DFT results

1. amorphous La0.51Al0.34Zr0.15O1.57: r²SCAN+rVV10 (remark: a learned potential made the glass) minimum thermal conductivity at 300 K (Cahill-Pohl model) 0.89 W/m·K, high-T Cahill-Watson-Pohl minimum thermal conductivity 0.99 W/m·K, longitudinal acoustic velocity 5.22 km s⁻¹, S-wave velocity 2.65 km s⁻¹
2. melt-quenched amorphous 30.7Al2O3-27.5SiO2-24.8HfO2-17TiO2 (mol%): r²SCAN+rVV10 (remark: a learned potential made the glass) minimum thermal conductivity at 300 K (Cahill-Pohl model) 1.2 W/m·K, high-T Cahill-Watson-Pohl minimum thermal conductivity 1.4 W/m·K, longitudinal acoustic velocity 6.11 km s⁻¹, S-wave velocity 3.31 km s⁻¹